DFT results

We ran r2SCAN+U on Fe2VO4 (C2/m) and found that its electron density of states mass is 7.5 m_e, its effective density of conduction states at 300 K is 5.1e+20 per cm³, its distance to the next conduction band of its spin is 0.06 eV, its distance to the conduction bottom of the other spin is 0.98 eV, its hole mass is 5.2 m_e and its hole density of states mass is 3.1 m_e. When cubic CsAg3Ca4F12 (Im-3) is calculated with DFT (r2SCAN), the electron density of states mass is 0.62 m_e, the effective density of conduction states at 300 K is 1.2e+19 per cm³, the distance to the next conduction band is 2.20 eV, the hole density of states mass is 47 m_e, the effective density of valence states at 300 K is 8e+21 per cm³ and the distance to the next valence band is 0.00 eV. When monoclinic CaCoF5 (P21/c) is calculated with r2SCAN+U, the electron density of states mass is 31 m_e, the effective density of conduction states at 300 K is 4.2e+21 per cm³, the distance to the next conduction band of its spin is 0.00 eV, the hole mass is 30 m_e, the hole density of states mass is 18 m_e and the effective density of valence states at 300 K is 1.9e+21 per cm³. We ran r2SCAN+rVV10 on triclinic CaAg3Cl6 (P-1) and found that its electron density of states mass is 8.4 m_e, its effective density of conduction states at 300 K is 6.1e+20 per cm³, its distance to the next conduction band of its spin is 3.39 eV, its hole mass is 7.0 m_e, its hole density of states mass is 7.0 m_e and its effective density of valence states at 300 K is 4.6e+20 per cm³. We ran r2SCAN+rVV10 on C3H10CdNO7P (Cc) and found that its electron density of states mass is 1.5 m_e, its effective density of conduction states at 300 K is 4.6e+19 per cm³, its distance to the next conduction band is 0.00 eV, its hole mass is 8.8 m_e, its hole density of states mass is 12 m_e and its effective density of valence states at 300 K is 9.9e+20 per cm³. We ran DFT (r2SCAN) on monoclinic AgCuTiSe3 (P21/m) and found that its electron density of states mass is 3.5 m_e, its effective density of conduction states at 300 K is 1.6e+20 per cm³, its distance to the next conduction band is 0.04 eV, its hole mass is 0.43 m_e, its hole density of states mass is 1.0 m_e and its effective density of valence states at 300 K is 2.5e+19 per cm³. We ran r2SCAN+rVV10 on monoclinic Ba2PaSb3 (C2/m) and found that its electron density of states mass is 1.4 m_e, its effective density of conduction states at 300 K is 4.3e+19 per cm³, its distance to the next conduction band is 0.05 eV, its hole mass is 1.5 m_e, its hole density of states mass is 3.5 m_e and its effective density of valence states at 300 K is 1.6e+20 per cm³. We ran r2SCAN+rVV10 on Pb2ScInBr8 (P2/m) and found that its electron density of states mass is 1.3 m_e, its effective density of conduction states at 300 K is 3.8e+19 per cm³, its distance to the next conduction band is 0.17 eV, its hole mass is 0.78 m_e, its hole density of states mass is 1.9 m_e and its effective density of valence states at 300 K is 6.7e+19 per cm³. We ran DFT (r2SCAN) on Mg3(AsO4)2 (I-4) and found that its electron density of states mass is 0.43 m_e, its effective density of conduction states at 300 K is 7.1e+18 per cm³, its distance to the next conduction band is 1.32 eV, its hole mass is 8.1 m_e, its hole density of states mass is 12 m_e and its effective density of valence states at 300 K is 1.1e+21 per cm³. We ran r2SCAN+U on Y2MgCrO6 (P-1) and found that its electron density of states mass is 5.4 m_e, its effective density of conduction states at 300 K is 3.2e+20 per cm³, its distance to the next conduction band of its spin is 1.47 eV, its hole mass is 6.6 m_e, its hole density of states mass is 9.9 m_e and its effective density of valence states at 300 K is 7.8e+20 per cm³. When Sr3Fe2IrO9 (C2/m) is calculated with r2SCAN+U, the electron density of states mass is 2.4 m_e, the effective density of conduction states at 300 K is 9.1e+19 per cm³, the distance to the next conduction band of its spin is 0.31 eV, the hole mass is 2.6 m_e, the hole density of states mass is 2.7 m_e and the effective density of valence states at 300 K is 1.1e+20 per cm³. We ran DFT (r2SCAN) on tetragonal LiLuCu2F8 (I422) and found that its electron density of states mass is 43 m_e, its effective density of conduction states at 300 K is 7.1e+21 per cm³, its distance to the next conduction band of its spin is 0.00 eV, its hole mass is 26 m_e, its hole density of states mass is 15 m_e and its effective density of valence states at 300 K is 1.5e+21 per cm³. When monoclinic Ba2CrNbS6 (C2/m) is calculated with DFT (r2SCAN), the electron density of states mass is 1.7 m_e, the effective density of conduction states at 300 K is 5.5e+19 per cm³, the distance to the next conduction band of its spin is 0.15 eV, the hole mass is 1.4 m_e, the hole density of states mass is 2.0 m_e and the effective density of valence states at 300 K is 7.3e+19 per cm³. When tetragonal Rb2NaHgF6 (I4/m) is calculated with DFT (r2SCAN), the electron density of states mass is 2.5 m_e, the effective density of conduction states at 300 K is 1e+20 per cm³, the distance to the conduction bottom of the other spin is 4.01 eV, the hole mass is 6.4 m_e, the hole density of states mass is 5.2 m_e and the effective density of valence states at 300 K is 2.9e+20 per cm³. We ran r2SCAN+rVV10 on monoclinic Tl3Dy2ErTe6 (C2/m) and found that its electron density of states mass is 3.0 m_e, its effective density of conduction states at 300 K is 1.3e+20 per cm³, its distance to the next conduction band is 0.09 eV, its hole mass is 0.22 m_e, its hole density of states mass is 0.22 m_e and its effective density of valence states at 300 K is 2.5e+18 per cm³. We ran DFT (r2SCAN) on tetragonal Ga2MoO6 (P42/mnm) and found that its electron density of states mass is 0.84 m_e, its effective density of conduction states at 300 K is 1.9e+19 per cm³, its distance to the next conduction band is 1.29 eV, its hole mass is 1.8 m_e, its hole density of states mass is 1.8 m_e and its effective density of valence states at 300 K is 5.9e+19 per cm³. We ran DFT (r2SCAN) on monoclinic RbCoIrS3 (P21/m) and found that its electron density of states mass is 9.3 m_e, its effective density of conduction states at 300 K is 7.1e+20 per cm³, its distance to the next conduction band of its spin is 0.18 eV, its hole mass is 4.3 m_e, its hole density of states mass is 5.6 m_e and its effective density of valence states at 300 K is 3.3e+20 per cm³. When monoclinic sodium azide is calculated with DFT (r2SCAN), the electron density of states mass is 1.4 m_e, the effective density of conduction states at 300 K is 4.1e+19 per cm³, the distance to the next conduction band is 1.51 eV, the hole mass is 3.1 m_e, the hole density of states mass is 3.7 m_e and the effective density of valence states at 300 K is 1.8e+20 per cm³. When LaPN2 (C2/c) is calculated with DFT (r2SCAN), the electron density of states mass is 1.2 m_e, the effective density of conduction states at 300 K is 3.2e+19 per cm³, the distance to the next conduction band is 0.28 eV, the hole mass is 1.7 m_e, the hole density of states mass is 3.8 m_e and the effective density of valence states at 300 K is 1.9e+20 per cm³. When C16H6O10V2 (I4122) is calculated with r2SCAN+rVV10, the electron density of states mass is 2.3 m_e, the effective density of conduction states at 300 K is 8.7e+19 per cm³, the distance to the next conduction band of its spin is 0.18 eV, the distance to the conduction bottom of the other spin is 0.76 eV, the hole mass is 2.1 m_e and the hole density of states mass is 3.1 m_e. When Péligot's salt (KCrO3Cl) is calculated with DFT (r2SCAN), the electron density of states mass is 11 m_e, the effective density of conduction states at 300 K is 9.1e+20 per cm³, the distance to the next conduction band is 0.00 eV, the hole mass is 9.8 m_e, the hole density of states mass is 16 m_e and the effective density of valence states at 300 K is 1.6e+21 per cm³. We ran DFT (r2SCAN) on CsP3O8 (P-3) and found that its electron density of states mass is 0.58 m_e, its effective density of conduction states at 300 K is 1.1e+19 per cm³, its distance to the next conduction band is 1.79 eV, its hole mass is 3.9 m_e, its hole density of states mass is 5.9 m_e and its effective density of valence states at 300 K is 3.6e+20 per cm³. When triclinic C32H34Cl4O6W2 (P-1) is calculated with r2SCAN+rVV10, the electron density of states mass is 9.8 m_e, the effective density of conduction states at 300 K is 7.7e+20 per cm³, the distance to the next conduction band is 0.18 eV, the hole density of states mass is 13 m_e, the effective density of valence states at 300 K is 1.1e+21 per cm³ and the distance to the next valence band is 0.07 eV. We ran DFT (r2SCAN) on orthorhombic KCuPaS3 (Cmcm) and found that its electron density of states mass is 8.8 m_e, its effective density of conduction states at 300 K is 6.5e+20 per cm³, its distance to the next conduction band of its spin is 0.00 eV, its hole mass is 45 m_e, its hole density of states mass is 24 m_e and its effective density of valence states at 300 K is 2.9e+21 per cm³. When triclinic ordered VI0.5Cl2.5 (P1) is calculated with r2SCAN+U+rVV10, the electron density of states mass is 23 m_e, the effective density of conduction states at 300 K is 2.8e+21 per cm³, the distance to the next conduction band of its spin is 0.02 eV, the hole mass is 11 m_e, the hole density of states mass is 7.3 m_e and the effective density of valence states at 300 K is 5e+20 per cm³. We ran r2SCAN+rVV10 on tetragonal Cs2AuBr4 (P4/mmm) and found that its electron density of states mass is 11 m_e, its effective density of conduction states at 300 K is 9.3e+20 per cm³, its distance to the next conduction band of its spin is 1.61 eV, its hole mass is 3.7 m_e, its hole density of states mass is 8.3 m_e and its effective density of valence states at 300 K is 6e+20 per cm³. When Er3Si3O10F (P21/c) is calculated with DFT (r2SCAN), the electron density of states mass is 0.49 m_e, the effective density of conduction states at 300 K is 8.5e+18 per cm³, the distance to the next conduction band is 0.55 eV, the hole mass is 7.1 m_e, the hole density of states mass is 11 m_e and the effective density of valence states at 300 K is 9e+20 per cm³. When BaPb2Ti2O7 (R32) is calculated with DFT (r2SCAN), the electron density of states mass is 5.2 m_e, the effective density of conduction states at 300 K is 3e+20 per cm³, the distance to the next conduction band is 0.20 eV, the hole mass is 1.7 m_e, the hole density of states mass is 1.5 m_e and the effective density of valence states at 300 K is 4.8e+19 per cm³. We ran r2SCAN+rVV10 on triclinic C13H9BrO (P-1) and found that its electron density of states mass is 13 m_e, its effective density of conduction states at 300 K is 1.1e+21 per cm³, its distance to the next conduction band is 0.15 eV, its hole mass is 28 m_e, its hole density of states mass is 14 m_e and its effective density of valence states at 300 K is 1.3e+21 per cm³. When trigonal Ba3CoSb2O9 (P-3m1) is calculated with r2SCAN+U, the electron density of states mass is 0.25 m_e, the effective density of conduction states at 300 K is 3.1e+18 per cm³, the distance to the next conduction band of its spin is 2.34 eV, the hole mass is 8.0 m_e, the hole density of states mass is 9.1 m_e and the effective density of valence states at 300 K is 6.9e+20 per cm³. We ran r2SCAN+rVV10 on cubic Fr2LiTlCl6 (Fm-3m) and found that its electron density of states mass is 0.48 m_e, its effective density of conduction states at 300 K is 8.3e+18 per cm³, its distance to the next conduction band is 4.59 eV, its hole mass is 2.8 m_e, its hole density of states mass is 10 m_e and its effective density of valence states at 300 K is 7.9e+20 per cm³. When monoclinic Y2MgNiO6 (P21/c) is calculated with r2SCAN+U, the electron density of states mass is 5.2 m_e, the effective density of conduction states at 300 K is 2.9e+20 per cm³, the distance to the next conduction band is 0.00 eV, the hole mass is 3.1 m_e, the hole density of states mass is 5.4 m_e and the effective density of valence states at 300 K is 3.1e+20 per cm³.